r²SCAN predicts that La₅Sc₄In₄ (I4/m) has a calculated bandgap of 0.00 eV.

r²SCAN with HSE06 band edges predicts that Cu-site Pm in kesterite copper zinc tin sulphide (2c site (0, 0.5, 0.25), most favorable growth conditions for this defect) (remark: further charges may be stable) has an E_f(q = +2, E_F = E_VBM) of 1.33 eV, an E_f(q = 0, E_F = E_VBM) of 3.29 eV, an E_f(q = -1, E_F = E_VBM) of 5.06 eV and an E_f(q = -2, E_F = E_VBM) of 6.52 eV.

HSE06 gives gadolinium scandium oxide(101̄1) surface (P6₃/mmc) (terminated by half a plane of Gd, with 2 O beneath, from the bulk band edges) a CBM depth below vacuum of 0.67 eV.

r²SCAN+U gives copper difluoride (Pnma) a calculated bandgap of 2.52 eV.